Calculated properties

| crystal | space group | case | functional | electronic specific heat coefficient [mJ/(mol K²)] |
|---|---|---|---|---|
| ScNi2B2C | I4/mmm | (100) surface, 5.0 Å film | PBEsol+DMFT | 11.304 |